Simulation summary

When the point defect H_i in CuMnAs (Pnma) is calculated with r2SCAN meta-GGA, the volume that one added H atom takes up is 4.2 Å³ and the change of the cell's net moment with one H atom added is 0.97 μB.